Q: What does r2SCAN give for 6H-MnSrO<sub>3</sub> (P6<sub>3</sub>/mmc, No. 194)?
A: The net magnetic moment is 0.00 μB per formula unit.

Q: What does r2SCAN+U give for orthorhombic FeLaO<sub>3</sub> (Pnma, No. 62)?
A: The net magnetic moment is 0.00 μB/formula unit.

Task: estimate the r2SCAN result for NiCo (R-3m, No. 166).
Answer: net moment per formula unit 2.52 μB

Q: What does AM05+SOC give for Ga<sub>2</sub>NiCo<sub>2</sub>AuFe<sub>2</sub> (P-4m2, No. 115) (remark: another spin order may be lower)?
A: The net magnetic moment per f.u. is 7.74 μB.

Q: What does r2SCAN give for Ti<sub>6</sub>Hf<sub>2</sub>N<sub>8</sub>Te (I4/mmm, No. 139)?
A: The magnetic moment is 0.00 μB/formula unit.

Task: estimate the r2SCAN+rVV10 result for WAl<sub>2</sub>O<sub>6</sub> (P-31m, No. 162).
Answer: total spin moment per formula unit 0.00 μB

Q: What does r2SCAN give for KNi2F7 (Cmmm)?
A: The magnetic moment per formula unit is 0.00 μB.

Q: What does optB86b-vdW give for TiGeSb<sub>2</sub>S<sub>6</sub> (P6<sub>3</sub>22, No. 182)?
A: The magnetic moment is 0.00 μB per formula unit.

Q: What does r2SCAN give for In2S3 (R-3c)?
A: The total magnetic moment is 0.00 μB per formula unit.

Task: estimate the HSE06 result for Al<sub>4</sub>Si<sub>4</sub>C<sub>7</sub> (R-3m, No. 166).
Answer: total spin moment 0.00 μB per formula unit

Q: What does HSE06 give for VAl<sub>2</sub>FeO<sub>6</sub> (R3, No. 146) (remark: the magnetic order is undecided)?
A: The total magnetic moment is 0.00 μB per formula unit.

Task: estimate the r2SCAN result for Zn<sub>2</sub>GeO<sub>4</sub> (Pnma, No. 62).
Answer: magnetic moment 0.00 μB/formula unit

Q: What does PBEsol give for Ga<sub>2</sub>ZnIr<sub>2</sub>Co<sub>2</sub>Fe (Imma, No. 74) (remark: another spin order may be lower)?
A: The net magnetic moment is 4.74 μB/formula unit.

Q: What does r2SCAN+U give for Ni<sub>2</sub>Mg<sub>3</sub>F<sub>12</sub> (Cmmm, No. 65)?
A: The net moment per formula unit is 0.00 μB.

Task: estimate the HSE06 result for IrMn<sub>3</sub>P (P-4m2, No. 115).
Answer: magnetic moment 0.00 μB/formula unit

Q: What does r2SCAN give for InTmGd (P6<sub>3</sub>/mmc, No. 194) (remark: another spin order may be lower)?
A: The net moment is 8.97 μB/formula unit.

Task: estimate the PBEsol result for AlCuCsF<sub>6</sub> (C2, No. 5) (remark: another spin order may be lower).
Answer: total spin moment 1.00 μB per formula unit

Task: estimate the r2SCAN result for O3-type CrNaS<sub>2</sub> (remark: the magnetic order is undecided).
Answer: total magnetic moment per formula unit 3.0 μB

Q: What does PBEsol give for Ga<sub>2</sub>Mn<sub>4</sub>VTa (I4/mmm, No. 139) (remark: doubtful; another spin order may be lower)?
A: The magnetic moment is 4.13 μB per formula unit.

Task: estimate the r2SCAN+rVV10 result for MgTeO<sub>3</sub> (P6<sub>3</sub>22, No. 182).
Answer: total spin moment per formula unit 0.00 μB

Q: What does r2SCANh give for PbCd<sub>7</sub>Be<sub>8</sub>Ge<sub>16</sub>P<sub>32</sub> (I-4, No. 82)?
A: The net moment is 0.00 μB/formula unit.

Q: What does LDA give for CrSiTe3 (R-3)?
A: The total magnetic moment is 3.0 μB per formula unit.

Q: What does r2SCAN+rVV10 give for CsSbBr<sub>6</sub> (R-3m, No. 166)?
A: The total magnetic moment is 0.00 μB per formula unit.

Task: estimate the LAK result for Sr3Zn2P4 (C2/m).
Answer: net moment 0.00 μB/formula unit

Q: What does r2SCAN give for SrCO<sub>3</sub> (P-62m, No. 189)?
A: The magnetic moment is 0.00 μB per formula unit.

Q: What does PBEsol give for cubic RuSrO<sub>3</sub>?
A: The total magnetic moment per formula unit is 1.38 μB.

Task: estimate the r2SCAN+U result for Pd<sub>3</sub>NiO<sub>4</sub> (Cmmm, No. 65).
Answer: total spin moment 0.00 μB/formula unit

Task: estimate the r2SCAN result for InB<sub>3</sub>O<sub>6</sub> (C2, No. 5).
Answer: total magnetic moment 0.00 μB per formula unit

Q: What does HSE06 give for Cs<sub>2</sub>BrCl<sub>5</sub> (P2<sub>1</sub>/m, No. 11)?
A: The magnetic moment is 0.00 μB per formula unit.

Q: What does HSE06+D3 give for BSe (R3m, No. 160)?
A: The total magnetic moment per formula unit is 0.00 μB.

Task: estimate the r2SCAN result for Al<sub>14</sub>NiMgTl<sub>2</sub>F<sub>48</sub> (R3m, No. 160) (remark: the magnetic order is undecided).
Answer: net magnetic moment 2.00 μB per formula unit

Q: What does r2SCAN+U give for Cs2CoAuF6 (I4/mmm) (remark: the magnetic order is undecided)?
A: The total spin moment is 0.00 μB/formula unit.